Simulation summary

[PBEsol] NbTaLiNaO₆ (R3, No. 146): conventional cell volume (hexagonal axes) = 358.6 Å³, number of formula units Z = 3, volume per atom = 11.95 Å³
[r2SCAN] Co₂SmP₂ (P4/nmm, No. 129): unit-cell volume = 141.6 Å³, number of atoms in the cell = 10